Calculated properties

[DFT-PBEsol] Se (space group Cmcm, #63): cell volume (12 atoms) = 262.5 Å³
[MACE-MPA-0+D3(BJ) (machine-learned potential)] β-PbO (space group Pbcm): cell volume V (8 atoms) = 155.1 Å³
[r2SCAN+U] Ca10V6O25 (space group P-6): conventional cell volume = 587.9 Å³, number of atoms in the cell = 41, volume per atom = 14.34 Å³
[PET-OMAD-S+D3(BJ) (machine-learned potential)] C38H40Cl6N6O2S2 (space group P-1, #2) (remark: doubtful: the cell isn't fully relaxed): volume of the unit cell = 970.5 Å³, number of atoms in the cell = 94
[PET-OMat-S (machine-learned potential)] CoF3 (space group R-3c): volume of the conventional unit cell (hexagonal axes) = 299.6 Å³, number of atoms in the cell = 24
[HISS] Mg3PtPd2 (space group P4/mmm): cell volume V = 93.77 Å³, number of formula units Z = 1
[DFT-PBE] PdRuSi2 (space group Pmn21, #31): unit cell volume = 113.4 Å³, number of atoms in the cell = 8, volume per atom = 14.18 Å³
[DFT-PBEsol] CdCl2 (space group P42/mnm): unit cell volume = 149.5 Å³, number of atoms in the cell = 6
[DFT-PBEsol] NiAs-type BiNi: cell volume V = 75.50 Å³, number of formula units Z = 2
[DFT-PBEsol] InIrZrMg (space group F-43m, #216): unit cell volume = 282.0 Å³, number of atoms in the cell = 16, volume per atom = 17.62 Å³
[revPBE+D3] Ga2CaO4 (space group Pna21, #33): cell volume = 738.6 Å³, number of formula units Z = 8
[PET-OMat-S (machine-learned potential)] Al2InScN4 (space group Ama2, #40): volume of the unit cell = 411.5 Å³, number of formula units Z = 4, volume per atom = 12.86 Å³
[DFT-r2SCAN] L21 InZrAu2: cell volume V = 310.2 Å³, number of formula units Z = 4
[DFT-PBEsol] GaInSbAs (space group Pmc21, #26): volume of the unit cell = 226.2 Å³, number of atoms in the cell = 8
[revPBE+D3(BJ)] Cd5HgS3TeSe2 (space group Pm): volume of the conventional unit cell = 331.9 Å³, number of formula units Z = 1
[revPBE] ZrTi2NbN4 (space group P4mm): volume of the conventional unit cell (Z = 1) = 86.28 Å³